First-principles data

* ScAgAl2 [P4/mmm]: r²SCAN Sc-site Vzz 0.05 ×10²¹ V/m², EFG asymmetry parameter η at the Sc site 0.00, absolute value of the nuclear quadrupole coupling constant of scandium 0.281 MHz, highest pure quadrupole resonance frequency of scandium 0.060 MHz, Ag-site Vzz 0.41 ×10²¹ V/m², EFG asymmetry parameter η at the Ag site 0.00
* Ga2Te2IBr [Cm]: r2SCAN+rVV10 I-site Vzz 65.4 ×10²¹ V/m², EFG asymmetry parameter η at the I site 0.12, absolute value of the nuclear quadrupole coupling constant of iodine 1088 MHz, highest pure quadrupole resonance frequency of iodine 325 MHz, Br-site Vzz 42.0 ×10²¹ V/m², EFG asymmetry parameter η at the Br site 0.05
* Cs₃CmSb₂O₆ [P3̄m1]: r²SCAN Sb-site Vzz -28.9 ×10²¹ V/m², EFG asymmetry parameter η at the Sb site 0.00, absolute value of the nuclear quadrupole coupling constant of antimony 380 MHz, highest pure quadrupole resonance frequency of antimony 114 MHz, O-site Vzz 8.35 ×10²¹ V/m², EFG asymmetry parameter η at the O site 0.02
* SrZn₂Al [Pnma]: r²SCAN Sr-site Vzz 5.25 ×10²¹ V/m², EFG asymmetry parameter η at the Sr site 0.64, absolute value of the nuclear quadrupole coupling constant of strontium 38.7 MHz, highest pure quadrupole resonance frequency of strontium 6.24 MHz, Al-site Vzz 1.25 ×10²¹ V/m², EFG asymmetry parameter η at the Al site 0.99
* Sc3Ni8Ag [R3m]: r²SCAN Ag-site Vzz 0.45 ×10²¹ V/m², EFG asymmetry parameter η at the Ag site 0.00
* La3ScZn4 [P4/mmm]: r²SCAN Sc-site Vzz 2.12 ×10²¹ V/m², EFG asymmetry parameter η at the Sc site 0.00, absolute value of the nuclear quadrupole coupling constant of scandium 11.3 MHz, highest pure quadrupole resonance frequency of scandium 2.42 MHz
* Mn₂Pd₈S [Immm]: r²SCAN Mn-site Vzz -0.94 ×10²¹ V/m², EFG asymmetry parameter η at the Mn site 0.17, absolute value of the nuclear quadrupole coupling constant of manganese 7.50 MHz, highest pure quadrupole resonance frequency of manganese 2.24 MHz, S-site Vzz -2.03 ×10²¹ V/m², EFG asymmetry parameter η at the S site 0.11
* CsAgScCl6 [C2]: r2SCAN+rVV10 Cs-site Vzz -6.03 ×10²¹ V/m², EFG asymmetry parameter η at the Cs site 0.08, absolute value of the nuclear quadrupole coupling constant of cesium 0.500 MHz, highest pure quadrupole resonance frequency of cesium 0.107 MHz, Ag-site Vzz -9.13 ×10²¹ V/m², EFG asymmetry parameter η at the Ag site 0.13